Calculated properties

rhombohedral AgRhSe$_{2}$ (space group R3m, No. 160), element: Ag
functional: r2SCAN+rVV10
lowest phonon frequency ω$_{min}$ across Γ (acoustic modes excluded) and the cell-doubling q-points in vdW-inclusive r2SCAN: 4 cm⁻¹